r²SCAN gives Ti2Ta2In (space group R-3m) a total spin moment of 0.00 μB/formula unit.

PBEsol gives intermetallic PtCoNi14 (space group Amm2) a magnetic moment of 10.67 μB/formula unit.

r²SCAN predicts that intermetallic ScRuZn2 (space group I4/mmm) has a net magnetic moment of 0.00 μB/formula unit.

r²SCAN predicts that intermetallic Sc3AgGa (space group Cmcm) has a magnetic moment of 1.5 μB/formula unit.

r2SCAN+rVV10 gives the sodium iron selenide NaFeSe2 (space group Fdd2) a net magnetic moment of 0.00 μB/formula unit.

r²SCAN predicts that GeV2O7 (space group C2/c) has a total moment μ_tot of 0.00 μB per formula unit.

WC predicts that intermetallic LuNi5 (space group P6/mmm) has a magnetic moment of 1.07 μB per formula unit.

r²SCAN predicts that the cesium lanthanum yttrium sulfide Cs2LaYS4 (space group R-3m) has a total moment μ_tot of 0.00 μB per formula unit.

r²SCAN predicts that CoPTe (space group Pbca) has a total magnetic moment of 0.00 μB/formula unit.

r2SCAN+rVV10 gives the cesium thallium bismuth bromide Cs2TlBiBr6 (space group P-3m1) a total magnetization per formula unit of 0.00 Bohr magnetons.

r2SCAN+rVV10 predicts that the rubidium technetium chloride Rb2TcCl6 (space group I4/mmm) has a total magnetization per formula unit of 0.00 Bohr magnetons.

LDA (VWN) gives β-MnO2 a magnetic moment of 0.00 μB/formula unit.